crystal	space group	case	functional	result
BaAgB<sub>9</sub>O<sub>15</sub>	R3c	at 300 K	DFT (r2SCAN)	median heat-carrier speed 2.8 km/s
Li3Ga(BO3)2	P-1	at 600 K	DFT (r2SCAN)	median phonon group velocity (heat-carrying modes, κ<sub>max</sub> direction) 2.9 km/s; median phonon lifetime (heat-carrying modes, κ<sub>max</sub> direction) 3.1 ps
Na2Ti3O7-type lithium trititanate	-	at 300 K	DFT (r2SCAN)	median phonon group velocity (heat-carrying modes, minimum-κ direction) 1.9 km/s; median lifetime of heat-carrying phonons along the direction of lowest thermal conductivity 5.3 ps
NaInW<sub>2</sub>O<sub>8</sub> (sodium indium tungstate)	P2/c	at 300 K	DFT (r2SCAN)	median phonon group velocity (heat-carrying modes, minimum-κ direction) 1.2 km/s; median lifetime of heat-carrying phonons along the direction of lowest thermal conductivity 11 ps
GaPO<sub>3</sub>S	P1	at 600 K	DFT (r2SCAN)	median heat-carrier speed 3.0 km/s
AsO<sub>2</sub> (arsenic dioxide)	P-1	at 300 K	r2SCAN+rVV10	median phonon group velocity (heat-carrying modes, κ<sub>max</sub> direction) 2.1 km/s; median phonon lifetime (heat-carrying modes, κ<sub>max</sub> direction) 14 ps
NiPdS<sub>4</sub>	C2/c	at 600 K	r2SCAN+rVV10	median phonon group velocity (heat-carrying modes, minimum-κ direction) 1.5 km/s; median lifetime of heat-carrying phonons along the direction of lowest thermal conductivity 13 ps
SrMn4O8	C2/m	at 600 K	r2SCAN+U	median phonon group velocity (heat-carrying modes, minimum-κ direction) 2.6 km/s; median lifetime of heat-carrying phonons along the direction of lowest thermal conductivity 7.1 ps